Calculated properties

Calculations on TaNbRu2Cu4 [Pmm2, #25] (under uniaxial strain of +1% in the [001] direction) with PET-OMAD-S (machine-learned potential) yield an energy relative to the unstrained cell of 0.590 meV/atom and a uniaxial stress, positive in tension of 1.427 GPa. Calculations on BaTb2S4 [Pnma, #62] (T = 300 K) with r2SCAN+rVV10 yield a lattice thermal conductivity (a) of 2.4 W/(m K), a lattice thermal conductivity (b) of 5.3 W/(m K) and a lattice thermal conductivity (c) of 2.7 W/(m K). With r2SCAN+rVV10, we obtain for scheelite-type CaZnF4(101)/orthorhombic YCuS2(100) a work of separation of 1.25 J/m², a shortest distance across of 2.08 Å and an interface dipole of -0.815 eV. Calculations on Ta4NbMo3 [Pmmm, #47] with DFT (r2SCAN) yield an interband ε2 (0.5 eV) of 95, an interband ε2 (0.75 eV) of 36, an interband ε2 (1 eV) of 23, an interband ε2 (1.25 eV) of 23, an interband ε2 (1.5 eV) of 21 and an interband ε2 (2 eV) of 16. With r2SCAN+SOC, we obtain for HfMn3Rh4 [Im-3m, #229] an orbital moments (spins along a, Hf) of -0.015 μB, an orbital moments (spins along a, Mn) of 0.010 μB and an orbital moments (spins along a, Rh) of 0.016 μB. With r2SCAN+rVV10, we obtain for SrSe3 [Pc, #7] a bulk modulus of 34 GPa. With MACE-MPA-0 (machine-learned potential), we obtain for Ta2Nb3Ag [Cmmm] (remark: without LO-TO splitting) a highest zone-center phonon frequency of 186 cm-1. Calculations on interstitial Y in KLiYF5 [P21/c] with r2SCAN with HSE06 band edges (remark: further charges may be stable) yield a transition level above valence band (+2/+1) of 6.87 eV, a transition level below conduction band (+2/+1) of 2.69 eV, a transition level above valence band (+1/0) of 8.03 eV and a transition level below conduction band (+1/0) of 1.54 eV. Calculations on Sr3Pd4Si4 [Immm, #71] with DFT (r2SCAN) yield a resistivity times mean free path along worst axis of 44.6 ×10⁻¹⁶ Ω m². Calculations on Hf4ZnGaC2 [P-6m2, #187] with SevenNet-0 (machine-learned potential) yield an elastic constant C44 of 45.76 GPa, a Poisson's ratio (Hill average) of 0.320, a longitudinal speed of sound in a polycrystal of 4.115 km/s, a transverse speed of sound in a polycrystal of 2.118 km/s and an elastic Debye temperature of 276.4 K. Calculations on Au14GeSb [Amm2, #38] with DFT (r2SCAN) yield a volume of 18.1 Å³/atom. With r2SCAN+rVV10, we obtain for C4H8N2O2Se [P-1, #2] (+3% strain along the [010] axis, no transverse cell relaxation) (remark: doubtful) a mean electron effective mass of 3.89 m_e.